Computed values

LaNi4Pt (Cmmm, no. 65) was studied in PBEsol, where its unit cell volume (12 atoms) equals 174.2 Å³.
Within GFN1-xTB (tight binding), ordered Ga0.8In0.2As (I-4m2, no. 119) is found to have a unit cell volume (20 atoms) of 484.9 Å³.
wurtzite CdSe was studied in PBEsol, where its unit cell volume (4 atoms) equals 113.0 Å³.
Within PET-OMat-S+D3(BJ) (machine-learned potential), Al2CaSe4 (I422, no. 97) is found to have a unit cell volume (14 atoms) of 339.6 Å³.
Al4Ni7Pd (Pm, no. 6) was studied in HSE06, where its unit cell volume (12 atoms) equals 139.8 Å³.
AsGaPTl (Pmm2, no. 25) was studied in MACE-MPA-0 (machine-learned potential), where its unit cell volume equals 102.6 Å³ and its number of atoms in the cell equals 4.
GaInSb2 (P3m1, no. 156) was studied in r2SCAN+D4, where its unit cell volume equals 126.7 Å³ and its number of formula units Z equals 1.
Within PBEsol, Ba2O6TiZr (P4mm, no. 99) is found to have a unit cell volume of 137.4 Å³, a number of formula units Z of 1 and a volume per atom of 13.74 Å³.
Within r²SCAN, GaIrS (Pmn2_1, no. 31) is found to have a unit cell volume (Z = 2) of 97.94 Å³ and a volume per atom of 16.32 Å³.
Within rVV10, C12H4I4Se2S4 (P-1, no. 2) is found to have a unit cell volume of 462.5 Å³ and a number of formula units Z of 1.
FeMo6Nb8Ni (Fmmm, no. 69) was studied in PBEsol, where its unit cell volume (64 atoms) equals 1007 Å³.
In2Pt8Si (P4/mmm, no. 123) was studied in r²SCAN, where its unit cell volume equals 176.0 Å³ and its number of atoms in the cell equals 11.
Al2AsP (C222) was studied in PBEsol, where its unit cell volume equals 518.5 Å³ and its number of formula units Z equals 6.
LaCo2Si (R-3m) was studied in HSE06, where its unit cell volume (hexagonal axes, 12 atoms) equals 202.0 Å³.
α-IrV was studied in HSE06, where its unit cell volume equals 107.4 Å³, its number of atoms in the cell equals 8 and its volume per atom equals 13.43 Å³.
Within HSE06, In2Ni6SbSn3 (Pmm2, no. 25) is found to have a unit cell volume (Z = 1) of 203.2 Å³.
Mo2SeTe3 (Pm) was studied in LDA, where its unit cell volume equals 139.9 Å³ and its number of atoms in the cell equals 6.
Se5S (C2) was studied in MACE-MPA-0+D3(BJ) (machine-learned potential) (remark: doubtful: it relaxed to a cell whose proportions differ from the given one's by over 8%), where its unit cell volume equals 339.2 Å³, its number of formula units Z equals 2 and its volume per atom equals 28.26 Å³.
Within PBEsol, Rb2NbVO6 (C2/m) is found to have a unit cell volume (Z = 4) of 681.2 Å³.
2H-CrSe2 was studied in rev-vdW-DF2, where its unit cell volume equals 112.7 Å³ and its number of atoms in the cell equals 6.
Within r²SCAN, Ag2BePbS4 (I-42m, no. 121) is found to have a unit cell volume of 349.3 Å³ and a number of formula units Z of 2.
C3N4Ti7 (R3m, no. 160) was studied in r²SCAN, where its unit cell volume (hexagonal axes) equals 409.8 Å³ and its number of formula units Z equals 3.
Al7CsSi9Sn2Th6 (P-6m2, no. 187) was studied in r²SCAN, where its unit cell volume (Z = 1) equals 580.0 Å³.
Co4Mo3Sn2 (P-3m1, no. 164) was studied in PET-OMat-S (machine-learned potential), where its unit cell volume equals 130.6 Å³ and its number of formula units Z equals 1.